Computed values

α-thallium by vdW-DF-cx → C33 60.6 GPa, C44 8.8 GPa, C66 4.0 GPa [expt.: C33 = 52.8 GPa (hexagonal, single crystal, 298 K, adiabatic), C44 = 7.2 GPa (α-Tl, hcp), C66 = 2.7 GPa (hexagonal, single crystal, 298 K)]
ordered KNaSe₀.₅Te₀.₅ (P4mm, tetragonal) by PBEsol → C33 33.29 GPa, C44 10.37 GPa, Poisson's ratio νH in the Hill approximation 0.265, longitudinal wave velocity of the polycrystalline aggregate 3.420 km s⁻¹, transverse wave speed cT in a polycrystalline solid 1.934 km s⁻¹, Debye temperature derived from elastic moduli 203.4 K
lanthanum hexaboride (Pm-3m, cubic) by PBE → C33 472 GPa, C44 88.9 GPa, C66 88.9 GPa [expt.: C44 = 84 GPa (single crystal, 200 K, ultrasonic)]